Compound & Space group & Theory & Remark & Result \\
\hline
KZn2BSe3Cl2 & R32 & N12 & - & volume of the conventional unit cell (hexagonal axes, Z = 3) 749.5 Å³ \\
HgAl2Te4 & Pc & r2SCAN+rVV10 & - & cell volume V (14 atoms) 451.1 Å³ \\
HfTiGe2 & Amm2 & DFT (PBEsol) & - & volume of the unit cell 135.7 Å³; number of formula units Z 2 \\
rhombohedral barium cerate & R-3c & r2SCAN meta-GGA & - & unit cell volume (hexagonal axes) 515.1 Å³; number of formula units Z 6 \\
K4Se3S & P3m1 & rev-vdW-DF2 & - & volume of the conventional unit cell 261.6 Å³; number of formula units Z 1 \\
Ca5Cd4Al & P4/mmm & r2SCAN meta-GGA & - & volume of the conventional unit cell (10 atoms) 274.2 Å³ \\
BaMg2Ag3 & P4/mmm & HSE06 hybrid DFT & - & volume of the unit cell 139.6 Å³; number of atoms in the cell 6 \\
La3PbB & Pm-3m & PET-OMat-S (machine-learned potential) & - & cell volume V (Z = 1) 153.2 Å³ \\
BaO3 & P-421m & r2SCAN meta-GGA & - & cell volume V (8 atoms) 116.4 Å³; volume per atom 14.55 Å³ \\
BaCd2Pd & Cmcm & r2SCAN meta-GGA & - & conventional cell volume (16 atoms) 421.9 Å³ \\
Rb3Fe2I8 & P1 & r2SCAN+U+rVV10 & - & conventional cell volume (Z = 1) 571.6 Å³ \\
B8 beryllium selenide & - & HSEsol & - & volume of the unit cell 57.44 Å³; number of formula units Z 2 \\
Sn2GePb & I-42d & DFT (PBEsol) & - & volume of the unit cell (16 atoms) 526.8 Å³ \\
Y5Pd2Pb & I4/mcm & DFT (PBE) & - & unit cell volume 847.0 Å³; number of atoms in the cell 32 \\
zinc germanium nitride (ZnGeN2) & R-3m & DFT (PBEsol) & - & cell volume (hexagonal axes) 113.8 Å³; number of formula units Z 3 \\
FeMoAl & P-3m1 & MACE-MPA-0 (machine-learned potential) & not the ground state & unit cell volume (6 atoms) 80.06 Å³; volume per atom 13.34 Å³ \\
C18H10Se2 & P21/c & r2SCAN+D3(BJ) & - & volume of the conventional unit cell 642.1 Å³; number of atoms in the cell 60 \\
CGeSi6 & P3m1 & DFT (PBE) & - & cell volume V 145.4 Å³; number of atoms in the cell 8 \\
C2H4N2Te2 & P21/c & PET-MAD-S 1.6+D3(BJ) (machine-learned potential) & doubtful: it relaxed to a cell whose proportions differ from the given one's by over 8% & unit cell volume (20 atoms) 307.1 Å³ \\
LuCuCoAs2 & F222 & DFT (PBEsol) & - & unit cell volume (Z = 4) 310.3 Å³ \\
Al2PNbO8 & Cmmm & DFT (PBEsol) & - & cell volume 219.5 Å³; number of atoms in the cell 24; volume per atom 9.145 Å³ \\
FePd2Ni5 & I4/mmm & EAM (force field) & - & cell volume V 193.9 Å³; number of formula units Z 2 \\
LiYI4 & P2/m & rev-vdW-DF2 & - & cell volume (Z = 1) 219.5 Å³ \\
Al4AsP2Sb & Cm & GFN1-xTB (tight binding) & - & unit cell volume 354.2 Å³; number of formula units Z 2; volume per atom 22.14 Å³ \\
alpha-quartz SiO2 & P3221 & BKS (force field) & - & conventional cell volume 114.5 Å³; number of formula units Z 3 \\
strontium zirconium oxide (SrZrO3) & Pnma & PET-OMat-S+D3(BJ) (machine-learned potential) & - & volume of the conventional unit cell 277.8 Å³; number of formula units Z 4; volume per atom 13.89 Å³ \\
K2HfH6 & P-62m & r2SCAN meta-GGA & - & unit cell volume (9 atoms) 112.6 Å³ \\
CsLi5Bi2 & P3m1 & r2SCAN+D3(BJ) & - & unit-cell volume 223.8 Å³; number of formula units Z 1 \\
MgHfN2 & I41/amd & HSE06 hybrid DFT & - & conventional cell volume 178.4 Å³; number of atoms in the cell 16 \\
dibarium nitride (Ba2N) & R-3m & DFT (PBEsol) & - & unit cell volume (hexagonal axes, 9 atoms) 299.8 Å³ \\
Zr4NiGe & I422 & DFT (PBEsol) & - & cell volume 223.4 Å³; number of formula units Z 2; volume per atom 18.61 Å³ \\
RbPt4Tl & Cm & DFT-LDA & - & unit-cell volume 250.9 Å³; number of formula units Z 2; volume per atom 20.91 Å³ \\